First-principles data

tetragonal rubidium potassium tantalum selenide (RbK2TaSe4) (space group I-42m) / r2SCAN+D3(BJ)-ATM / volume per atom 37 Å³ per atom
CaPd2P2 (space group I4/mmm) / r2SCAN meta-GGA / centroid of the Ca-projected phonon DOS 173 cm⁻¹ / centroid of the Pd-projected phonon DOS 97 cm⁻¹ / centroid of the P-projected phonon DOS 271 cm⁻¹
monoclinic Sr2As2O7 (space group C2/m) / r2SCAN meta-GGA / energy above the ground-state hull 38 meV per atom / cohesive energy per atom 4.90 eV atom⁻¹ / mass density 4.06 g cm⁻³
RbTl2VF6 (space group P21/c) / r2SCAN+U / energy above the ground-state hull 4 meV per atom / mass density 5.84 g cm⁻³ / SOC-corrected formation energy -2.658 eV atom⁻¹
orthorhombic copper zinc oxide (Cu2ZnO4) (space group Pbcm) / r2SCAN meta-GGA / a-axis hole effective mass 1.3 m0 / hole effective mass along c 6.0 m0 / b-axis hole effective mass 6.9 m0
cubic intermetallic MgCu2Al (space group Fm-3m) / r2SCAN meta-GGA / volume per atom 14 Å³ per atom
monoclinic CsCdHgGaSe4 (space group C2) / r2SCAN+D4 / direction-averaged hole mass mh (harmonic mean) 1.219 m0
orthorhombic ordered Sc0.5Al0.5N (space group Pna21), (010) surface plane / r2SCAN meta-GGA / surface energy γ 1.9 J/m2